Computed values

NiFeGaO4 in P4_122, No. 91 / r2SCAN+U / electric field gradient V_zz at Ga 1.36 ×10²¹ V/m² / EFG asymmetry parameter η at the Ga site 0.89 / magnitude of C_Q(Ga) 5.61 MHz / highest Ga NQR frequency 3.15 MHz
MoCrNi2 in I4/mmm, No. 139 / r²SCAN / electric field gradient V_zz at Mo -0.33 ×10²¹ V/m² / EFG asymmetry parameter η at the Mo site 0.00 / magnitude of C_Q(Mo) 0.177 MHz / highest Mo NQR frequency 0.053 MHz / electric field gradient V_zz at Cr -0.23 ×10²¹ V/m² / EFG asymmetry parameter η at the Cr site 0.00